Computed values

| compound | symmetry | theory | result | experiment |
|---|---|---|---|---|
| BeICl | C2/m | r2SCAN+rVV10 | density ρ 3.13 g cm⁻³; cohesive energy 3.36 eV per atom | - |
| Y3Ni4Si4 | Immm | r2SCAN meta-GGA | density ρ 5.61 g cm⁻³; energy above the lowest-energy combination of other phases 0 meV atom⁻¹; cohesive energy 5.37 eV per atom; D(E_F) 0.61 per eV per atom | - |
| Pb2AlSbO6 | Fm-3m | r2SCAN meta-GGA | density ρ 9.11 g cm⁻³; cohesive energy 4.72 eV per atom | - |
| HfSSe | P-6m2 | PBE+D3(BJ) | density ρ 7.043 g cm⁻³; average nearest-neighbor distance 2.625 angstrom; lattice constant a 3.571 angstrom; unit-cell edge length c 12.36 angstrom; ⟨d_NN⟩ (Hf site, 6-fold coordination) 2.625 angstrom | - |
| potassium hexafluoroaurate(V) (KAuF6) | R-3 | r2SCAN meta-GGA | density ρ 4.98 g cm⁻³; energy above the lowest-energy combination of other phases -124 meV atom⁻¹; cohesive energy 2.89 eV per atom | - |
| Ca2H2O | P-3m1 | r2SCAN meta-GGA | density ρ 2.50 g cm⁻³; energy above the lowest-energy combination of other phases 56 meV atom⁻¹; cohesive energy 3.97 eV per atom | - |
| CaPd3Be2 | P6/mmm | DFT (PBEsol) | density ρ 7.10 g cm⁻³; D(E_F) 0.27 per eV per atom | - |
| ScS | P63/mmc | DFT (PBE) | density ρ 3.58 g cm⁻³; cohesive energy 5.50 eV per atom; D(E_F) 0.40 per eV per atom | ScS (Fm-3m): density 3.59 g/cm³ (pycnometry) |
| SrThSb | I4/mmm | r2SCAN+rVV10 | density ρ 7.32 g cm⁻³; energy above the lowest-energy combination of other phases 47 meV atom⁻¹; cohesive energy 4.60 eV per atom; D(E_F) 0.49 per eV per atom | - |
| K3Bi4Te8 | R-3m | r2SCAN meta-GGA | density ρ 5.71 g cm⁻³; energy above the lowest-energy combination of other phases 88 meV atom⁻¹; cohesive energy 2.54 eV per atom; D(E_F) 0.68 per eV per atom | - |
| BaAuPb | P6_3/mmc | r2SCAN meta-GGA | density ρ 9.57 g cm⁻³; cohesive energy 3.48 eV per atom; D(E_F) 0.22 per eV per atom | - |
| Rb2Ag(CN)2 | P-1 | r2SCAN meta-GGA | density ρ 2.45 g cm⁻³; energy above the lowest-energy combination of other phases 262 meV atom⁻¹; cohesive energy 4.31 eV per atom | - |
| lithium nickel dioxide (LiNiO2) | C2/m | r2SCAN meta-GGA | density ρ 4.89 g cm⁻³; energy above the lowest-energy combination of other phases 18 meV atom⁻¹; cohesive energy 4.52 eV per atom; D(E_F) 0.14 per eV per atom | LiNiO2 (layered, R-3m): density 4.7 g/cm³ |
| Rh5Ir4B | P-6m2 | r2SCAN meta-GGA | density ρ 16.20 g cm⁻³; energy above the lowest-energy combination of other phases 60 meV atom⁻¹; cohesive energy 6.24 eV per atom; D(E_F) 1.01 per eV per atom | - |
| KPaCl6 | F-43m | r2SCAN+rVV10 | density ρ 3.06 g cm⁻³; energy above the lowest-energy combination of other phases 18 meV atom⁻¹; cohesive energy 4.18 eV per atom | - |
| HfOsAl | Pnma | r2SCAN meta-GGA | density ρ 12.92 g cm⁻³; cohesive energy 6.61 eV per atom; D(E_F) 0.51 per eV per atom | - |